DFT results

Q: What does DFT-r2SCAN give for Zn6Y2Ca (P6/mmm)?
A: The principal component of the electric field gradient at the zinc site is 8.04 ×10²¹ V/m², the asymmetry parameter of the electric field gradient at Zn is 0.29, the unsigned quadrupole coupling constant (QCC) of Zn is 23.7 MHz and the highest-frequency Zn NQR line is 7.00 MHz.

Task: estimate the r2SCAN+rVV10 result for Ge2SiAs3 (C2/m).
Answer: CB effective mass mn* within the layers 0.32 m_e, electron density-of-states effective mass 0.79 m_e, 300 K effective density of conduction-band states NC 1.8e+19 cm⁻³, gap to the next-higher conduction band 0.56 eV, hole effective mass mp* 0.42 m_e and hole effective mass parallel to the layers 0.66 m_e